Within r2SCAN+rVV10, amorphous Si80Ca20 oxide (remark: a learned potential made the glass) is found to have a specific heat capacity in the harmonic approximation at 500 K of 0.943 J g⁻¹ K⁻¹ and a specific heat capacity in the harmonic approximation at 600 K of 1.00 J g⁻¹ K⁻¹.
Within r2SCAN+rVV10, amorphous Se-S-Sb (34 at.% S and 19 at.% Sb, balance Se) (remark: a learned potential made the glass) is found to have a specific heat capacity in the harmonic approximation at 500 K of 0.342 J g⁻¹ K⁻¹ and a specific heat capacity in the harmonic approximation at 600 K of 0.345 J g⁻¹ K⁻¹.
Within r2SCAN+rVV10, amorphous Sb-Se-Te (34 at.% Se and 26 at.% Te, balance Sb) (remark: a learned potential made the glass) is found to have a specific heat capacity in the harmonic approximation at 100 K of 0.186 J g⁻¹ K⁻¹, a specific heat capacity in the harmonic approximation at 150 K of 0.207 J g⁻¹ K⁻¹, a specific heat capacity in the harmonic approximation at 200 K of 0.216 J g⁻¹ K⁻¹, a specific heat capacity in the harmonic approximation at 250 K of 0.221 J g⁻¹ K⁻¹, a specific heat capacity in the harmonic approximation at 300 K of 0.223 J g⁻¹ K⁻¹ and a specific heat capacity in the harmonic approximation at 400 K of 0.226 J g⁻¹ K⁻¹.
Within r2SCAN+rVV10, amorphous Si-Al-P-O (cation ratio Si:Al:P = 64:25:11) (remark: a learned potential made the glass) is found to have a specific heat capacity in the harmonic approximation at 500 K of 0.975 J g⁻¹ K⁻¹ and a specific heat capacity in the harmonic approximation at 600 K of 1.04 J g⁻¹ K⁻¹.
amorphous Si39.7Al3O4N53.3 was studied in r2SCAN+rVV10 (remark: a learned potential made the glass), where its specific heat capacity in the harmonic approximation at 100 K equals 0.157 J g⁻¹ K⁻¹, its specific heat capacity in the harmonic approximation at 150 K equals 0.307 J g⁻¹ K⁻¹, its specific heat capacity in the harmonic approximation at 200 K equals 0.451 J g⁻¹ K⁻¹, its specific heat capacity in the harmonic approximation at 250 K equals 0.578 J g⁻¹ K⁻¹, its specific heat capacity in the harmonic approximation at 300 K equals 0.686 J g⁻¹ K⁻¹ and its specific heat capacity in the harmonic approximation at 400 K equals 0.849 J g⁻¹ K⁻¹.
Within r2SCAN+rVV10, amorphous Se-Ge-As-Te (25 at.% Ge, 14 at.% As and 6 at.% Te, balance Se) (remark: a learned potential made the glass) is found to have a specific heat capacity in the harmonic approximation at 500 K of 0.307 J g⁻¹ K⁻¹ and a specific heat capacity in the harmonic approximation at 600 K of 0.308 J g⁻¹ K⁻¹.
Within r2SCAN+rVV10, amorphous Si32.2Mg11.9O15.1N40.8 (remark: a learned potential made the glass) is found to have a specific heat capacity in the harmonic approximation at 500 K of 0.988 J g⁻¹ K⁻¹ and a specific heat capacity in the harmonic approximation at 600 K of 1.05 J g⁻¹ K⁻¹.
Within r2SCAN+rVV10, amorphous Ta-Ti-O (cation ratio Ta:Ti = 71:29) (remark: a learned potential made the glass) is found to have a specific heat capacity in the harmonic approximation at 100 K of 0.143 J g⁻¹ K⁻¹, a specific heat capacity in the harmonic approximation at 150 K of 0.213 J g⁻¹ K⁻¹, a specific heat capacity in the harmonic approximation at 200 K of 0.268 J g⁻¹ K⁻¹, a specific heat capacity in the harmonic approximation at 250 K of 0.310 J g⁻¹ K⁻¹, a specific heat capacity in the harmonic approximation at 300 K of 0.341 J g⁻¹ K⁻¹ and a specific heat capacity in the harmonic approximation at 400 K of 0.383 J g⁻¹ K⁻¹.
Within r2SCAN+rVV10, amorphous IGZO (In:Ga:Zn = 43:40:17) (remark: a learned potential made the glass) is found to have a specific heat capacity in the harmonic approximation at 500 K of 0.489 J g⁻¹ K⁻¹ and a specific heat capacity in the harmonic approximation at 600 K of 0.504 J g⁻¹ K⁻¹.
amorphous W62B38 was studied in r2SCAN meta-GGA (remark: a learned potential made the glass), where its specific heat capacity in the harmonic approximation at 100 K equals 0.0972 J g⁻¹ K⁻¹, its specific heat capacity in the harmonic approximation at 150 K equals 0.126 J g⁻¹ K⁻¹, its specific heat capacity in the harmonic approximation at 200 K equals 0.146 J g⁻¹ K⁻¹, its specific heat capacity in the harmonic approximation at 250 K equals 0.161 J g⁻¹ K⁻¹, its specific heat capacity in the harmonic approximation at 300 K equals 0.172 J g⁻¹ K⁻¹ and its specific heat capacity in the harmonic approximation at 400 K equals 0.186 J g⁻¹ K⁻¹.
Within r2SCAN+rVV10, amorphous IZO (In:Zn = 81:19) (remark: a learned potential made the glass) is found to have a specific heat capacity in the harmonic approximation at 500 K of 0.430 J g⁻¹ K⁻¹ and a specific heat capacity in the harmonic approximation at 600 K of 0.441 J g⁻¹ K⁻¹.
amorphous Si77Y18B5 oxynitride with 43% N was studied in r2SCAN+rVV10 (remark: a learned potential made the glass), where its specific heat capacity in the harmonic approximation at 100 K equals 0.203 J g⁻¹ K⁻¹, its specific heat capacity in the harmonic approximation at 150 K equals 0.333 J g⁻¹ K⁻¹, its specific heat capacity in the harmonic approximation at 200 K equals 0.445 J g⁻¹ K⁻¹, its specific heat capacity in the harmonic approximation at 250 K equals 0.540 J g⁻¹ K⁻¹, its specific heat capacity in the harmonic approximation at 300 K equals 0.620 J g⁻¹ K⁻¹ and its specific heat capacity in the harmonic approximation at 400 K equals 0.739 J g⁻¹ K⁻¹.
amorphous Ni-N (15 at.% N, balance Ni) was studied in r2SCAN meta-GGA (remark: a learned potential made the glass; some cells are partly ordered), where its specific heat capacity in the harmonic approximation at 500 K equals 0.456 J g⁻¹ K⁻¹ and its specific heat capacity in the harmonic approximation at 600 K equals 0.464 J g⁻¹ K⁻¹.
Within r2SCAN+rVV10, amorphous (Al0.75La0.25)2O3 (remark: a learned potential made the glass) is found to have a specific heat capacity in the harmonic approximation at 500 K of 0.676 J g⁻¹ K⁻¹ and a specific heat capacity in the harmonic approximation at 600 K of 0.706 J g⁻¹ K⁻¹.
Within r2SCAN+rVV10, amorphous Si-La-O (cation ratio Si:La = 72:28) (remark: a learned potential made the glass) is found to have a specific heat capacity in the harmonic approximation at 500 K of 0.655 J g⁻¹ K⁻¹ and a specific heat capacity in the harmonic approximation at 600 K of 0.691 J g⁻¹ K⁻¹.
Ni-Pt-B-P glass (31 at.% Pt, 18 at.% B and 7 at.% P, balance Ni) was studied in r2SCAN meta-GGA (remark: a learned potential made the glass), where its specific heat capacity in the harmonic approximation at 500 K equals 0.263 J g⁻¹ K⁻¹ and its specific heat capacity in the harmonic approximation at 600 K equals 0.267 J g⁻¹ K⁻¹.
Within r2SCAN meta-GGA, W-Ni glass (24 at.% Ni, balance W) (remark: a learned potential made the glass; some cells are partly ordered) is found to have a specific heat capacity in the harmonic approximation at 100 K of 0.110 J g⁻¹ K⁻¹, a specific heat capacity in the harmonic approximation at 150 K of 0.135 J g⁻¹ K⁻¹, a specific heat capacity in the harmonic approximation at 200 K of 0.145 J g⁻¹ K⁻¹, a specific heat capacity in the harmonic approximation at 250 K of 0.151 J g⁻¹ K⁻¹, a specific heat capacity in the harmonic approximation at 300 K of 0.154 J g⁻¹ K⁻¹ and a specific heat capacity in the harmonic approximation at 400 K of 0.158 J g⁻¹ K⁻¹.
Within r2SCAN meta-GGA, Fe2NiP glass (remark: a learned potential made the glass) is found to have a specific heat capacity in the harmonic approximation at 500 K of 0.477 J g⁻¹ K⁻¹ and a specific heat capacity in the harmonic approximation at 600 K of 0.482 J g⁻¹ K⁻¹.
Within r2SCAN+rVV10, amorphous Si29Al11.3O29.3N30.5 (remark: a learned potential made the glass) is found to have a specific heat capacity in the harmonic approximation at 500 K of 0.973 J g⁻¹ K⁻¹ and a specific heat capacity in the harmonic approximation at 600 K of 1.04 J g⁻¹ K⁻¹.
Within r2SCAN+rVV10, amorphous Ta-Ge-O (cation ratio Ta:Ge = 95:5) (remark: a learned potential made the glass) is found to have a specific heat capacity in the harmonic approximation at 500 K of 0.353 J g⁻¹ K⁻¹ and a specific heat capacity in the harmonic approximation at 600 K of 0.366 J g⁻¹ K⁻¹.
amorphous Te-Ga-Sb-Se (28 at.% Ga, 27 at.% Sb and 6 at.% Se, balance Te) was studied in r2SCAN+rVV10 (remark: a learned potential made the glass), where its specific heat capacity in the harmonic approximation at 100 K equals 0.181 J g⁻¹ K⁻¹, its specific heat capacity in the harmonic approximation at 150 K equals 0.206 J g⁻¹ K⁻¹, its specific heat capacity in the harmonic approximation at 200 K equals 0.217 J g⁻¹ K⁻¹, its specific heat capacity in the harmonic approximation at 250 K equals 0.223 J g⁻¹ K⁻¹, its specific heat capacity in the harmonic approximation at 300 K equals 0.226 J g⁻¹ K⁻¹ and its specific heat capacity in the harmonic approximation at 400 K equals 0.229 J g⁻¹ K⁻¹.
Within r2SCAN+rVV10, amorphous Si5Te50S45 (remark: a learned potential made the glass) is found to have a specific heat capacity in the harmonic approximation at 100 K of 0.211 J g⁻¹ K⁻¹, a specific heat capacity in the harmonic approximation at 150 K of 0.248 J g⁻¹ K⁻¹, a specific heat capacity in the harmonic approximation at 200 K of 0.269 J g⁻¹ K⁻¹, a specific heat capacity in the harmonic approximation at 250 K of 0.282 J g⁻¹ K⁻¹, a specific heat capacity in the harmonic approximation at 300 K of 0.290 J g⁻¹ K⁻¹ and a specific heat capacity in the harmonic approximation at 400 K of 0.299 J g⁻¹ K⁻¹.
amorphous Ta-Zr-Y-O (cation ratio Ta:Zr:Y = 43:43:14) was studied in r2SCAN+rVV10 (remark: a learned potential made the glass), where its specific heat capacity in the harmonic approximation at 500 K equals 0.425 J g⁻¹ K⁻¹ and its specific heat capacity in the harmonic approximation at 600 K equals 0.440 J g⁻¹ K⁻¹.
Within r2SCAN meta-GGA, W-Mo-Ta glass (33 at.% Mo and 8 at.% Ta, balance W) (remark: a learned potential made the glass; some cells are partly ordered) is found to have a specific heat capacity in the harmonic approximation at 100 K of 0.112 J g⁻¹ K⁻¹, a specific heat capacity in the harmonic approximation at 150 K of 0.135 J g⁻¹ K⁻¹, a specific heat capacity in the harmonic approximation at 200 K of 0.146 J g⁻¹ K⁻¹, a specific heat capacity in the harmonic approximation at 250 K of 0.151 J g⁻¹ K⁻¹, a specific heat capacity in the harmonic approximation at 300 K of 0.154 J g⁻¹ K⁻¹ and a specific heat capacity in the harmonic approximation at 400 K of 0.157 J g⁻¹ K⁻¹.
amorphous Si23.8Ca18.7O39.6N17.8 was studied in r2SCAN+rVV10 (remark: a learned potential made the glass), where its specific heat capacity in the harmonic approximation at 100 K equals 0.267 J g⁻¹ K⁻¹, its specific heat capacity in the harmonic approximation at 150 K equals 0.420 J g⁻¹ K⁻¹, its specific heat capacity in the harmonic approximation at 200 K equals 0.542 J g⁻¹ K⁻¹, its specific heat capacity in the harmonic approximation at 250 K equals 0.639 J g⁻¹ K⁻¹, its specific heat capacity in the harmonic approximation at 300 K equals 0.717 J g⁻¹ K⁻¹ and its specific heat capacity in the harmonic approximation at 400 K equals 0.828 J g⁻¹ K⁻¹.
Within r2SCAN meta-GGA, Fe-Zr-Si-Cu glass (15 at.% Zr, 12 at.% Si and 6 at.% Cu, balance Fe) (remark: a learned potential made the glass; some cells are partly ordered) is found to have a specific heat capacity in the harmonic approximation at 500 K of 0.415 J g⁻¹ K⁻¹ and a specific heat capacity in the harmonic approximation at 600 K of 0.419 J g⁻¹ K⁻¹.
amorphous In50Hf30Ga20 oxide was studied in r2SCAN+rVV10 (remark: a learned potential made the glass), where its specific heat capacity in the harmonic approximation at 100 K equals 0.151 J g⁻¹ K⁻¹, its specific heat capacity in the harmonic approximation at 150 K equals 0.219 J g⁻¹ K⁻¹, its specific heat capacity in the harmonic approximation at 200 K equals 0.271 J g⁻¹ K⁻¹, its specific heat capacity in the harmonic approximation at 250 K equals 0.310 J g⁻¹ K⁻¹, its specific heat capacity in the harmonic approximation at 300 K equals 0.338 J g⁻¹ K⁻¹ and its specific heat capacity in the harmonic approximation at 400 K equals 0.374 J g⁻¹ K⁻¹.
Within r2SCAN+rVV10, amorphous Si-Al-O (cation ratio Si:Al = 82:18) (remark: a learned potential made the glass) is found to have a specific heat capacity in the harmonic approximation at 100 K of 0.265 J g⁻¹ K⁻¹, a specific heat capacity in the harmonic approximation at 150 K of 0.418 J g⁻¹ K⁻¹, a specific heat capacity in the harmonic approximation at 200 K of 0.547 J g⁻¹ K⁻¹, a specific heat capacity in the harmonic approximation at 250 K of 0.654 J g⁻¹ K⁻¹, a specific heat capacity in the harmonic approximation at 300 K of 0.745 J g⁻¹ K⁻¹ and a specific heat capacity in the harmonic approximation at 400 K of 0.882 J g⁻¹ K⁻¹.
Co-Fe-B-Sc glass (28 at.% Fe, 22 at.% B and 5 at.% Sc, balance Co) was studied in r2SCAN meta-GGA (remark: a learned potential made the glass), where its specific heat capacity in the harmonic approximation at 100 K equals 0.231 J g⁻¹ K⁻¹, its specific heat capacity in the harmonic approximation at 150 K equals 0.331 J g⁻¹ K⁻¹, its specific heat capacity in the harmonic approximation at 200 K equals 0.392 J g⁻¹ K⁻¹, its specific heat capacity in the harmonic approximation at 250 K equals 0.430 J g⁻¹ K⁻¹, its specific heat capacity in the harmonic approximation at 300 K equals 0.456 J g⁻¹ K⁻¹ and its specific heat capacity in the harmonic approximation at 400 K equals 0.486 J g⁻¹ K⁻¹.
amorphous Sb-Te (48 at.% Te, balance Sb) was studied in r2SCAN+rVV10 (remark: a learned potential made the glass), where its specific heat capacity in the harmonic approximation at 100 K equals 0.170 J g⁻¹ K⁻¹, its specific heat capacity in the harmonic approximation at 150 K equals 0.185 J g⁻¹ K⁻¹, its specific heat capacity in the harmonic approximation at 200 K equals 0.192 J g⁻¹ K⁻¹, its specific heat capacity in the harmonic approximation at 250 K equals 0.195 J g⁻¹ K⁻¹, its specific heat capacity in the harmonic approximation at 300 K equals 0.196 J g⁻¹ K⁻¹ and its specific heat capacity in the harmonic approximation at 400 K equals 0.198 J g⁻¹ K⁻¹.
Within r2SCAN+rVV10, amorphous Zr70La30 oxynitride with 20% N (remark: a learned potential made the glass) is found to have a specific heat capacity in the harmonic approximation at 100 K of 0.171 J g⁻¹ K⁻¹, a specific heat capacity in the harmonic approximation at 150 K of 0.257 J g⁻¹ K⁻¹, a specific heat capacity in the harmonic approximation at 200 K of 0.321 J g⁻¹ K⁻¹, a specific heat capacity in the harmonic approximation at 250 K of 0.367 J g⁻¹ K⁻¹, a specific heat capacity in the harmonic approximation at 300 K of 0.399 J g⁻¹ K⁻¹ and a specific heat capacity in the harmonic approximation at 400 K of 0.439 J g⁻¹ K⁻¹.
Within r2SCAN+rVV10, amorphous Ta-Y-O (cation ratio Ta:Y = 89:11) (remark: a learned potential made the glass) is found to have a specific heat capacity in the harmonic approximation at 500 K of 0.356 J g⁻¹ K⁻¹ and a specific heat capacity in the harmonic approximation at 600 K of 0.369 J g⁻¹ K⁻¹.